## CaSnS2 (P2_1/m)
HSE06+D3 results
unit cell volume (Z = 2): 182.1 Å³
volume per atom: 22.76 Å³

## TiTaN2 (P4/mmm)
PET-OMAD-S (machine-learned potential) results
volume of the conventional unit cell (Z = 1): 39.73 Å³

## Ti3Ni3Al2 (Pm)
PET-OMat-S (machine-learned potential) results
cell volume V: 110.4 Å³
number of formula units Z: 1

## RbScO2 (I-42d)
HSEsol results
volume of the unit cell: 297.9 Å³
number of formula units Z: 4